According to optB86b-vdW, MoSeS (molybdenum sulfide selenide) (space group P-3m1, No. 164) has a total magnetic moment of 0.00 μB per formula unit.
According to r²SCAN, In6RuSi2O8 (space group Fm-3m, No. 225) has a total magnetic moment of 0.00 μB per formula unit.
At the r2SCAN+rVV10 level, C24H24Cl6Cu2N4O8 (space group P-1) shows a total magnetic moment of 0.00 μB per formula unit.
At the vdW-DF-cx level, CaMg4SnSb2 (space group R-3m, No. 166) shows a total magnetic moment of 0.00 μB per formula unit.
At the r²SCAN level, MoIr2Al8 (space group Immm, No. 71) shows a total magnetic moment of 0.6 μB per formula unit.
At the GGA-PBEsol level, FeMo5Ge2 (space group P-4m2, No. 115) (remark: another spin order may be lower) shows a total magnetic moment of 1.53 μB per formula unit.
At the HSE level, Cs2Fe2HfO3(PO4)2 (space group P321, No. 150) shows a total magnetic moment of 0.00 μB per formula unit.
According to r²SCAN, Ba2VReO8 (space group I-4, No. 82) has a total magnetic moment of 0.00 μB per formula unit.
At the LAK level, MnFePt6 (space group P4/mmm, No. 123) shows a total magnetic moment of 10.27 μB per formula unit.
At the GAM level, NaMnO2 (sodium manganese dioxide) (space group P2/c, No. 13) shows a total magnetic moment of 0.00 μB per formula unit.
According to r²SCAN, Ba5PuN4F2 (space group Amm2, No. 38) has a total magnetic moment of 4.00 μB per formula unit.
At the r²SCAN level, Na2Mg3Pb2 (space group C2/m, No. 12) shows a total magnetic moment of 0.00 μB per formula unit.